DFT results

According to r2SCAN+rVV10, C7H5N4Tl [C2/c] has a calculated band gap Eg of 3.51 eV.